Computed values

monoclinic intermetallic Sr$_2$In$_2$Ga [C2/m] by DFT (r2SCAN) → optical absorption per unit volume of a small spherical particle in water between 400 and 700 nm 15 μm²/μm³, optical absorption per unit volume of a small spherical particle in water between 700 and 1350 nm 4.6 μm²/μm³
cubic Ru$_2$AlSi (ruthenium aluminum silicide) [Fm-3m] by DFT (r2SCAN) → optical absorption per unit volume of a small spherical particle in water between 400 and 700 nm 10 μm²/μm³, optical absorption per unit volume of a small spherical particle in water between 700 and 1350 nm 17 μm²/μm³
Ti6NiTe2 [P-62m] by DFT (r2SCAN) → optical absorption per unit volume of a small spherical particle in water between 400 and 700 nm 13 μm²/μm³, optical absorption per unit volume of a small spherical particle in water between 700 and 1350 nm 4.5 μm²/μm³
hexagonal intermetallic ScNi$_3$Al$_2$ [P6/mmm] by DFT (r2SCAN) → optical absorption per unit volume of a small spherical particle in water between 400 and 700 nm 21 μm²/μm³, optical absorption per unit volume of a small spherical particle in water between 700 and 1350 nm 4.8 μm²/μm³
hexagonal Y$_4$AuC$_2$S [P-6m2] by DFT (r2SCAN) → optical absorption per unit volume of a small spherical particle in water between 400 and 700 nm 15 μm²/μm³, optical absorption per unit volume of a small spherical particle in water between 700 and 1350 nm 3.9 μm²/μm³
tetragonal PtSn$_5$Se$_4$ (platinum tin selenide) [I4/mmm] by r²SCAN+rVV10 → optical absorption per unit volume of a small spherical particle in water between 400 and 700 nm 13 μm²/μm³, optical absorption per unit volume of a small spherical particle in water between 700 and 1350 nm 3.6 μm²/μm³
Cu3MgNi4O12 [Im-3] by r²SCAN+U → optical absorption per unit volume of a small spherical particle in water between 400 and 700 nm 20 μm²/μm³, optical absorption per unit volume of a small spherical particle in water between 700 and 1350 nm 11 μm²/μm³
orthorhombic intermetallic Mg$_3$Pt$_4$In$_4$ [Immm] by DFT (r2SCAN) → optical absorption per unit volume of a small spherical particle in water between 400 and 700 nm 19 μm²/μm³, optical absorption per unit volume of a small spherical particle in water between 700 and 1350 nm 3.3 μm²/μm³
monoclinic NiAsTe [P2$_1$/c] by DFT (r2SCAN) → optical absorption per unit volume of a small spherical particle in water between 400 and 700 nm 12 μm²/μm³, optical absorption per unit volume of a small spherical particle in water between 700 and 1350 nm 5.2 μm²/μm³
rhombohedral CuInSeS [R3m] by DFT (r2SCAN) → optical absorption per unit volume of a small spherical particle in water between 400 and 700 nm 7.6 μm²/μm³, optical absorption per unit volume of a small spherical particle in water between 700 and 1350 nm 4.1 μm²/μm³
Mg5Zn24 [I-43m] by DFT (r2SCAN) → optical absorption per unit volume of a small spherical particle in water between 400 and 700 nm 6.3 μm²/μm³, optical absorption per unit volume of a small spherical particle in water between 700 and 1350 nm 1.7 μm²/μm³
tetragonal intermetallic MgAu$_5$Bi [P4/mmm] by DFT (r2SCAN) → optical absorption per unit volume of a small spherical particle in water between 400 and 700 nm 19 μm²/μm³, optical absorption per unit volume of a small spherical particle in water between 700 and 1350 nm 2.3 μm²/μm³
cubic intermetallic NbMnRuIr [F-43m] by DFT (r2SCAN) → optical absorption per unit volume of a small spherical particle in water between 400 and 700 nm 6.3 μm²/μm³, optical absorption per unit volume of a small spherical particle in water between 700 and 1350 nm 3.5 μm²/μm³
YRhZn3 [P21/m] by DFT (r2SCAN) → optical absorption per unit volume of a small spherical particle in water between 400 and 700 nm 16 μm²/μm³, optical absorption per unit volume of a small spherical particle in water between 700 and 1350 nm 4.6 μm²/μm³
orthorhombic intermetallic Pd$_2$Au$_5$Al [Pbam] by DFT (r2SCAN) → optical absorption per unit volume of a small spherical particle in water between 400 and 700 nm 23 μm²/μm³, optical absorption per unit volume of a small spherical particle in water between 700 and 1350 nm 3.8 μm²/μm³
orthorhombic V$_{12}$AlAs$_3$ (vanadium aluminum arsenide) [Pmmm] by DFT (r2SCAN) → optical absorption per unit volume of a small spherical particle in water between 400 and 700 nm 9.7 μm²/μm³, optical absorption per unit volume of a small spherical particle in water between 700 and 1350 nm 3.3 μm²/μm³